- a-Zr0.6Be0.4O1.6 in contact with 4H-SiC: r2SCAN with hybrid band edges (remark: a learned potential made the glass) valence-edge offset (barrier for holes) 2.34 eV
- amorphous SrO on 4H-SiC: r2SCAN with hybrid band edges (remark: a learned potential made the glass) valence-edge offset (barrier for holes) 1.859 eV
- amorphous AlPO4 on GaN: r2SCAN with hybrid band edges (remark: a learned potential made the glass) valence-edge offset (barrier for holes) 1.83 eV
- crystalline Ag3W on amorphous Al2O3 with 2 O/nm² between them: r2SCAN with HSE06 band edges (remark: a learned potential made the glass; doubtful) p-type Schottky barrier 3.735 eV
- AuTl–a-SiO2 interface: r2SCAN with HSE06 band edges (remark: a learned potential made the glass; doubtful) p-type Schottky barrier 5.65 eV
- crystalline NbRe on amorphous ZrO2: r2SCAN with HSE06 band edges (remark: a learned potential made the glass; doubtful) p-type Schottky barrier 3.923 eV
- a-Zr0.9Er0.1O1.95 in contact with 4H-SiC: r2SCAN with hybrid band edges (remark: a learned potential made the glass; 4f levels left out) valence-edge offset (barrier for holes) 2.137 eV
- Pt3Mo on amorphous HfO2: r2SCAN with HSE06 band edges (remark: a learned potential made the glass; doubtful) p-type Schottky barrier 3.152 eV
- Ru3Al–a-SiO2 interface: r2SCAN with HSE06 band edges (remark: a learned potential made the glass; doubtful) p-type Schottky barrier 4.943 eV
- crystalline Ru3W–a-ZrO2 interface, with 4.5 interfacial O atoms per nm²: r2SCAN with HSE06 band edges (remark: a learned potential made the glass; doubtful) p-type Schottky barrier 3.482 eV
- crystalline W3V on amorphous Al2O3 with 2 O/nm² between them: r2SCAN with HSE06 band edges (remark: a learned potential made the glass; doubtful) p-type Schottky barrier 4.042 eV
- a-NdScO3 in contact with 4H-SiC: r2SCAN with hybrid band edges (remark: a learned potential made the glass; 4f levels left out) valence-edge offset (barrier for holes) 1.981 eV
- crystalline Pt–a-Al2O3 interface: r2SCAN with HSE06 band edges (remark: a learned potential made the glass; doubtful) p-type Schottky barrier 2.72 eV
- Cr3Mo–a-HfO2 interface: r2SCAN with HSE06 band edges (remark: a learned potential made the glass; doubtful) p-type Schottky barrier 3.957 eV
- crystalline MoTaC2–a-Al2O3 interface, with 4.5 interfacial O atoms per nm²: r2SCAN with HSE06 band edges (remark: a learned potential made the glass; doubtful) p-type Schottky barrier 3.856 eV
- hcp Er(10-11)/cubic KHgF3(110) stack: r2SCAN+rVV10 with HSE06 band edges (remark: this method failed a lab check: a barrier's change between two metals on one substrate; 4f levels left out) p-type Schottky barrier 1.93 eV
- BeCo on amorphous ZrO2: r2SCAN with HSE06 band edges (remark: a learned potential made the glass; doubtful) p-type Schottky barrier 3.743 eV
- Mo3La–a-SiO2 interface: r2SCAN with HSE06 band edges (remark: a learned potential made the glass; doubtful) p-type Schottky barrier 5.97 eV
- MoTi–a-Al2O3 interface: r2SCAN with HSE06 band edges (remark: a learned potential made the glass; doubtful) p-type Schottky barrier 4.562 eV
- a-Hf0.9Tm0.1O1.95 in contact with 4H-SiC: r2SCAN with hybrid band edges (remark: a learned potential made the glass; 4f levels left out) valence-edge offset (barrier for holes) 2.271 eV
- crystalline HfTiN2 on amorphous ZrO2: r2SCAN with HSE06 band edges (remark: a learned potential made the glass; doubtful) p-type Schottky barrier 4.373 eV
- a-Hf0.7Nb0.3O2.15 in contact with GaN: r2SCAN with hybrid band edges (remark: a learned potential made the glass) valence-edge offset (barrier for holes) 1.014 eV
- IrPt–a-Al2O3 interface: r2SCAN with HSE06 band edges (remark: a learned potential made the glass; doubtful) p-type Schottky barrier 3.106 eV
- Sb3Sc–a-HfSiO4 interface: r2SCAN with HSE06 band edges (remark: a learned potential made the glass; doubtful) p-type Schottky barrier 4.821 eV
- CoGa3 contact on Cd2SeTe(001): r2SCAN with HSE06 band edges (remark: this method failed its lab check) p-type Schottky barrier 1.34 eV
- crystalline MoAlN2 on amorphous ZrO2: r2SCAN with HSE06 band edges (remark: a learned potential made the glass; doubtful) p-type Schottky barrier 4.257 eV
- crystalline Ni3Ru–a-ZrO2 interface, with 4.5 interfacial O atoms per nm²: r2SCAN with HSE06 band edges (remark: a learned potential made the glass; doubtful) p-type Schottky barrier 2.667 eV
- crystalline MgTi–a-Al2O3 interface: r2SCAN with HSE06 band edges (remark: a learned potential made the glass; doubtful) p-type Schottky barrier 4.773 eV
- amorphous Ta0.7Sm0.3O2.2 on 4H-SiC: r2SCAN with hybrid band edges (remark: a learned potential made the glass; 4f levels left out) valence-edge offset (barrier for holes) 2.277 eV
- crystalline WYN2–a-HfO2 interface, with 4.5 interfacial O atoms per nm²: r2SCAN with HSE06 band edges (remark: a learned potential made the glass; doubtful) p-type Schottky barrier 4.078 eV
- largely disordered AlMg–a-HfO2 interface, with 4.5 interfacial O atoms per nm²: r2SCAN with HSE06 band edges (remark: a learned potential made the glass; doubtful) p-type Schottky barrier 4.77 eV
- crystalline Ni3Cd–a-HfO2 interface, with 2 interfacial O atoms per nm²: r2SCAN with HSE06 band edges (remark: a learned potential made the glass; doubtful) p-type Schottky barrier 3.33 eV